Ta4MoIr5 (P4/mmm, No. 123); DFT (r2SCAN); lightness (L*): 77; CIELAB a*: -2; color parameter b*: -5; CIELAB chroma: 6
Rh4AlSi3 (R3, No. 146); DFT (r2SCAN); lightness (L*): 71; CIELAB a*: 0.00; color parameter b*: -5; CIELAB chroma: 5
LaPd3Ge2 (P63/mmc); DFT (r2SCAN); lightness (L*): 76; CIELAB a*: 3; color parameter b*: 8; CIELAB chroma: 9
Sc5Mg4Rh (P4/mmm, No. 123); DFT (r2SCAN); lightness (L*): 77; CIELAB a*: 1; color parameter b*: 3; CIELAB chroma: 3
NiRuGe2 (Pmc21); DFT (r2SCAN); lightness (L*): 75; CIELAB a*: 0.00; color parameter b*: 2; CIELAB chroma: 2
Ag2Zn (I4/mmm, No. 139); DFT (r2SCAN); lightness (L*): 95; CIELAB a*: -2; color parameter b*: 21; CIELAB chroma: 21
Sm4Pd10In21 (C2/m, No. 12); DFT (r2SCAN); lightness (L*): 82; CIELAB a*: -1; color parameter b*: 1; CIELAB chroma: 1
K2PaTeO6 (P4mm, No. 99); DFT (r2SCAN); lightness (L*): 46; CIELAB a*: -3; color parameter b*: -4; CIELAB chroma: 5
Y2Pd4AlSn3 (P-4m2); DFT (r2SCAN); lightness (L*): 73; CIELAB a*: 5; color parameter b*: 6; CIELAB chroma: 8
Sc3NiPt2In3 (P-62m, No. 189); DFT (r2SCAN); lightness (L*): 79; CIELAB a*: 1; color parameter b*: 6; CIELAB chroma: 6
YHfTiIr2 (I-4m2, No. 119); DFT (r2SCAN); lightness (L*): 73; CIELAB a*: 6; color parameter b*: 3; CIELAB chroma: 7
IrPdCuSn (F-43m, No. 216); DFT (r2SCAN); lightness (L*): 77; CIELAB a*: -4; color parameter b*: 9; CIELAB chroma: 10
SrLa2Ge6 (P6/mmm); DFT (r2SCAN); lightness (L*): 80; CIELAB a*: -1; color parameter b*: 3; CIELAB chroma: 3
Na2Hf2ZrS6 (C2/m, No. 12); DFT (r2SCAN); lightness (L*): 46; CIELAB a*: 1; color parameter b*: -23; CIELAB chroma: 23
Ba2PtSn6 (P-3m1, No. 164); DFT (r2SCAN); lightness (L*): 79; CIELAB a*: 1; color parameter b*: 1; CIELAB chroma: 2
Ca2GeN (Cmcm, No. 63); DFT (r2SCAN); lightness (L*): 75; CIELAB a*: -3; color parameter b*: 12; CIELAB chroma: 13
Ba2Cu4SnGe3 (P-4m2, No. 115); DFT (r2SCAN); lightness (L*): 72; CIELAB a*: 6; color parameter b*: 11; CIELAB chroma: 12
BaMg5In2 (Immm, No. 71); DFT (r2SCAN); lightness (L*): 84; CIELAB a*: -1; color parameter b*: -2; CIELAB chroma: 2
AgCdSb (F-43m, No. 216); r²SCAN+rVV10; lightness (L*): 84; CIELAB a*: -11; color parameter b*: -2; CIELAB chroma: 11
Ni3Ga2Al (P-3m1, No. 164); DFT (r2SCAN); lightness (L*): 68; CIELAB a*: -4; color parameter b*: -9; CIELAB chroma: 10
Pd5Au2Sn (I4/mmm, No. 139); DFT (r2SCAN); lightness (L*): 83; CIELAB a*: 1; color parameter b*: 5; CIELAB chroma: 5
YPt5Si (P4/mmm, No. 123); DFT (r2SCAN); lightness (L*): 80; CIELAB a*: 2; color parameter b*: -5; CIELAB chroma: 5
Cu4ScSe4 (I-42m, No. 121); DFT (r2SCAN); lightness (L*): 56; CIELAB a*: 0.00; color parameter b*: -12; CIELAB chroma: 12
Cu2SiTe4 (I-42m, No. 121); r²SCAN+rVV10; lightness (L*): 49; CIELAB a*: -6; color parameter b*: -7; CIELAB chroma: 9
ZrV2Mn3 (P4/mmm, No. 123); DFT (r2SCAN); lightness (L*): 76; CIELAB a*: 1; color parameter b*: 0.00; CIELAB chroma: 1
hP12-WB2; DFT (r2SCAN); lightness (L*): 75; CIELAB a*: 3; color parameter b*: 6; CIELAB chroma: 6
MgBi (C2/m, No. 12); r²SCAN+rVV10; lightness (L*): 75; CIELAB a*: 6; color parameter b*: 3; CIELAB chroma: 7
YPt7 (Fm-3m, No. 225); DFT (r2SCAN); lightness (L*): 83; CIELAB a*: 0.00; color parameter b*: 10; CIELAB chroma: 10
Ba2AuGa (P21/m); DFT (r2SCAN); lightness (L*): 75; CIELAB a*: 0.00; color parameter b*: 6; CIELAB chroma: 6
ZrGaSi (Cmcm, No. 63); DFT (r2SCAN); lightness (L*): 76; CIELAB a*: -2; color parameter b*: -5; CIELAB chroma: 6
SrNi2Ge (P63/mmc, No. 194); DFT (r2SCAN); lightness (L*): 73; CIELAB a*: 1; color parameter b*: -3; CIELAB chroma: 3
Ca4ZnIn (C2/c, No. 15); DFT (r2SCAN); lightness (L*): 86; CIELAB a*: -1; color parameter b*: 10; CIELAB chroma: 11